Simulation summary

r2SCAN+D3(BJ) gives the palladium sulfide Pd3S (space group Cmcm) an average volume per atom of 15.4 Å³ per atom.
r2SCAN predicts that the barium lutetium molybdenum oxide Ba6Lu2Mo3O18 (space group R-3m) has a nearest-neighbour Mo–O distance of 1.82 Å, a nearest-neighbour Lu–O distance of 2.13 Å and a nearest-neighbour Ba–O distance of 2.75 Å.